PBE gives rock-salt zirconium monosulfide [Fm-3m] a magnetic moment of 0.00 μB per formula unit.